First-principles data

We ran PBEsol on Ca2FP (Pmmn, #59) and found that its volume of the conventional unit cell is 165.7 Å³ and its number of atoms in the cell is 8.

When HoRh3B2 (P6/mmm) is calculated with r2SCAN, the cell volume (Z = 1) is 77.88 Å³.

We ran GFN1-xTB (tight binding) on In5N6Sc (Pmm2, #25) and found that its cell volume V is 174.6 Å³ and its number of formula units Z is 1.

We ran MS0 on Ge3N8Si2Sn (R-3m, #166) and found that its unit-cell volume (hexagonal axes) is 414.1 Å³ and its number of atoms in the cell is 42.

We ran r2SCAN on CdCu2Se4Si (I-42m, #121) and found that its cell volume is 358.2 Å³ and its number of atoms in the cell is 16.

We ran r2SCAN on Ga3In2P5 (Cm, #8) and found that its volume of the unit cell is 446.0 Å³, its number of atoms in the cell is 20 and its volume per atom is 22.30 Å³.

When Sr2Cu2GeSi (P4mm) is calculated with MACE-MPA-0 (machine-learned potential), the unit cell volume is 137.2 Å³, the number of formula units Z is 1 and the volume per atom is 22.86 Å³.

When Hg2Mg2Sr (I4/mmm, #139) is calculated with MACE-MPA-0 (machine-learned potential), the cell volume (Z = 2) is 269.9 Å³.

When CsHMoO9Sb2 (P21/c, #14) is calculated with r2SCAN, the volume of the conventional unit cell is 910.9 Å³, the number of formula units Z is 4 and the volume per atom is 16.27 Å³.

When Al5BN5Sb (P3m1, #156) is calculated with rev-vdW-DF2, the conventional cell volume (12 atoms) is 149.3 Å³ and the volume per atom is 12.44 Å³.

When Sc2LiAlGa (Pmc21) is calculated with PET-OMAD-S (machine-learned potential), the volume of the conventional unit cell is 192.7 Å³ and the number of atoms in the cell is 10.

When GaHf11N12 (Amm2) is calculated with r2SCAN, the unit cell volume (144 atoms) is 1869 Å³ and the volume per atom is 12.98 Å³.

We ran r2SCAN on LaTi2SnC (P4/mmm) and found that its unit cell volume is 101.5 Å³ and its number of atoms in the cell is 5.

When I4InOW (C2/m, #12) is calculated with LDA, the unit-cell volume (14 atoms) is 388.4 Å³.

When NTa3 (R-3c, #167) is calculated with r2SCAN, the unit cell volume (hexagonal axes) is 351.8 Å³, the number of atoms in the cell is 24 and the volume per atom is 14.66 Å³.

We ran r2SCAN on Al2IrSi (P63/mmc, #194) and found that its unit-cell volume (8 atoms) is 118.9 Å³.